Computed values

Interstitial H in Ba2Nb2O7 (Cmc21) (in the growth that favours it most) was studied in r²SCAN with HSE06 band edges, where its E_form at the VBM (q = 0) equals 1.58 eV and its E_form at the VBM (q = -1) equals 5.58 eV.

Within r²SCAN with HSE06 band edges, substitutional aluminum on the tin site in monoclinic Cu2CdSnSe2S2 (#5) (in the growth that favours it most) is found to have an E_form at the VBM (q = 0) of 1.02 eV and an E_form at the VBM (q = -1) of 1.07 eV.

Se vacancy in Sc2Se3 (C2/m) (site 4i at 0.26 0 0.75, in the growth that favours it most) was studied in r²SCAN with HSE06 band edges (remark: further charges may be stable), where its E_form at the VBM (q = +2) equals -0.54 eV, its E_form at the VBM (q = +1) equals 0.81 eV and its E_form at the VBM (q = 0) equals 2.20 eV.

Within r²SCAN+rVV10 with HSE06 band edges, a vacant bismuth site in orthorhombic Bi4Se3S3 (#26) (site 2a at 0 0.09 0, in the growth that favours it most) is found to have an E_form at the VBM (q = +3) of -0.45 eV, an E_form at the VBM (q = +2) of 0.10 eV, an E_form at the VBM (q = +1) of 0.43 eV, an E_form at the VBM (q = 0) of 1.82 eV, an E_form at the VBM (q = -1) of 2.23 eV and an E_form at the VBM (q = -3) of 3.60 eV.